DFT results

We ran PBEsol on orthorhombic MnCo₅Al₆ (space group Cmmm, orthorhombic) and found that its energy of formation is -0.53 eV/atom.